Calculated properties

With PET-OMAD-S (machine-learned potential), we obtain for SrCa3S4 [P4/mmm] a lowest q = 0 optical phonon frequency ν_opt (minus sign if imaginary) of 71.46 cm⁻¹.
With r2SCAN, we obtain for CsK2PdF5 [P4/mbm, No. 127] a Pd–F nearest-neighbor distance of 1.96 Å, a K–F nearest-neighbor distance of 2.62 Å and a Cs–F nearest-neighbor distance of 3.11 Å.
Calculations on Y2NiIr4Ge3 [P-4m2, No. 115] with r2SCAN yield an Y 4d orbital occupancy per atom of 2.0, an occupied Y 4d band center relative to the Fermi level of -2.91 eV, a Ni 3d orbital occupancy per atom of 8.8, an occupied Ni 3d band center relative to the Fermi level of -1.90 eV, an Ir 5d orbital occupancy per atom of 8.1 and an occupied Ir 5d band center relative to the Fermi level of -3.16 eV.
Calculations on AsSeS [P21, No. 4] with r2SCAN+rVV10 yield a Bader volume averaged over As sites of 22.5 Å3, a Bader volume averaged over Se sites of 29.6 Å3 and a Bader volume averaged over S sites of 28.1 Å3.
Calculations on TiFeRhPt [I-4m2, No. 119] with r2SCAN yield a volume magnetization μ_0M of 0.63 T and a spin polarization at the Fermi level of -48 %.
Calculations on PdPt5As [P4/mmm, No. 123] with r2SCAN yield a D(E_F) with spin-orbit interaction of 0.78 per eV per atom.
Calculations on Fm-3m Rh(111) on Imma SiB3(110) with r2SCAN+rVV10 (remark: this method failed a lab check: work of separation) yield an interfacial work of separation of 3.98 J m⁻².
Calculations on TiSnO3(10-10) [R3m, No. 160] with r2SCAN yield an E_surf of 0.69 J m⁻².